## CdI2-type TiTe2
PBE+D3(BJ) results
cell volume V (3 atoms): 74.86 Å³
volume per atom: 24.95 Å³

## Bi2Mg2Ca in P-3m1, No. 164
revTPSS results
unit-cell volume: 149.9 Å³
number of formula units Z: 1

## GaIn2N3 in Cmcm
PET-MAD-S 1.6 (machine-learned potential) results
unit cell volume (24 atoms): 323.4 Å³
volume per atom: 13.48 Å³

## Cu2RbS3 in C2/m, No. 12
r2SCAN meta-GGA results
unit cell volume: 612.5 Å³
number of atoms in the cell: 24
volume per atom: 25.52 Å³